Calculated properties

According to PET-OMAD-S (machine-learned potential), trigonal Cu2Rh [P-3m1] has a unit-cell volume (3 atoms) of 36.71 Å³. At the DFT (r2SCAN) level, orthorhombic SnCdCu2Te4 [Aem2] shows a unit-cell volume (32 atoms) of 973.6 Å³. According to DFT (r2SCAN), orthorhombic BaHfS3 (barium hafnium sulfide) [Pnma] has a unit-cell volume of 490.7 Å³, a number of formula units Z of 4 and a volume per atom of 24.53 Å³. At the r²SCAN+rVV10 level, WCoSi [Pnma] shows a unit-cell volume (Z = 4) of 147.2 Å³. At the DFT (LDA) level, monoclinic Cd3Zn2Mg3S8 [Pm] shows a unit-cell volume of 349.1 Å³ and a number of formula units Z of 1. At the MACE-MPA-0 (machine-learned potential) level, Ti6Fe5Al [Immm] shows a unit-cell volume (24 atoms) of 320.7 Å³. At the PET-OMat-S (machine-learned potential) level, Fe3Co4PdB8 [P1] shows a unit-cell volume of 130.5 Å³ and a number of atoms in the cell of 16. According to SevenNet-l3i5 (machine-learned potential), monoclinic ordered Ba0.5Ca0.5N2 [C2] has a unit-cell volume of 195.9 Å³, a number of atoms in the cell of 12 and a volume per atom of 16.33 Å³. At the DFT (r2SCAN) level, monoclinic RhSr3C4 [C2/m] shows a unit-cell volume (16 atoms) of 299.5 Å³. According to DFT-PBE, trigonal AlNbHfC [P-3m1] has a unit-cell volume of 125.5 Å³ and a number of formula units Z of 2. According to MACE-MPA-0 (machine-learned potential), orthorhombic AlFe3Mn4 [Immm] has a unit-cell volume of 182.0 Å³ and a number of atoms in the cell of 16. At the hybrid DFT (HSE06) level, cubic Ac2RaO4 [Fd-3m] shows a unit-cell volume of 1278 Å³, a number of atoms in the cell of 56 and a volume per atom of 22.82 Å³. At the DFT (r2SCAN) level, monoclinic Ga2Li2SeTe3 [C2] shows a unit-cell volume of 452.1 Å³ and a number of formula units Z of 2. According to DFT-PBEsol, tetragonal ZnBeS2 [P-4m2] has a unit-cell volume of 66.22 Å³ and a number of formula units Z of 1. At the rigid-ion Morse (force field) level, monoclinic ordered Ge0.25Si0.75O2 [C2] shows a unit-cell volume of 347.7 Å³, a number of atoms in the cell of 24 and a volume per atom of 14.49 Å³. At the hybrid DFT (HSE06) level, Cs2K4I5Br [Amm2] shows a unit-cell volume of 1195 Å³ and a number of atoms in the cell of 24. According to DFT (r2SCAN), Ba2Sr3Ta4O15 [P3m1] has a unit-cell volume of 331.9 Å³ and a number of atoms in the cell of 24. According to DFT (r2SCAN), Ru3Ir2Ag [P3m1] has a unit-cell volume (6 atoms) of 85.85 Å³. According to MACE-MPA-0 (machine-learned potential), orthorhombic Sn7C [Amm2] has a unit-cell volume of 484.6 Å³ and a number of atoms in the cell of 16. According to DFT (r2SCAN), tetragonal Cs2MnBr4 (cesium tetrabromomanganate(II)) [P42/nnm] has a unit-cell volume of 565.3 Å³, a number of atoms in the cell of 14 and a volume per atom of 40.38 Å³. According to DFT-PBEsol, monoclinic Mg4Cu8Ge4Te15Cl [Cm] has a unit-cell volume of 1768 Å³ and a number of formula units Z of 2. According to DFT (r2SCAN), tetragonal Sm2Pr3Ge3 [P4/m] has a unit-cell volume of 879.0 Å³, a number of atoms in the cell of 32 and a volume per atom of 27.47 Å³. According to MACE-MPA-0 (machine-learned potential), cubic ordered Sn0.625Si0.375 [P-43m] has a unit-cell volume of 232.6 Å³, a number of atoms in the cell of 8 and a volume per atom of 29.08 Å³. At the DFT-PBEsol level, tetragonal PtMoHf2 [P4/mmm] shows a unit-cell volume (4 atoms) of 70.52 Å³ and a volume per atom of 17.63 Å³. According to DFT (r2SCAN), EuPd2Ga [Cmcm] has a unit-cell volume (16 atoms) of 312.5 Å³. At the r²SCAN+U+rVV10 level, orthorhombic TiKRb2Cl6 [Immm] shows a unit-cell volume (Z = 2) of 599.2 Å³. According to DFT (r2SCAN), orthorhombic InTh [Cmcm] has a unit-cell volume (8 atoms) of 242.7 Å³. According to r²SCAN+rVV10, CsBePO4 [Pnma] has a unit-cell volume (28 atoms) of 390.3 Å³. According to PET-OMAD-S (machine-learned potential), orthorhombic CuCaO2 [Cmcm] has a unit-cell volume of 197.2 Å³, a number of atoms in the cell of 16 and a volume per atom of 12.33 Å³. According to DFT-PBEsol, hexagonal Pd3Si2 [P-6m2] has a unit-cell volume (5 atoms) of 75.81 Å³ and a volume per atom of 15.16 Å³. According to PET-OMAD-S (machine-learned potential), rhombohedral SrBaNCl [R3m] has a unit-cell volume (hexagonal axes) of 294.4 Å³ and a number of formula units Z of 3. At the r²SCAN+rVV10 level, triclinic C10H16Cu3N10Zn [P-1] shows a unit-cell volume (Z = 2) of 823.2 Å³.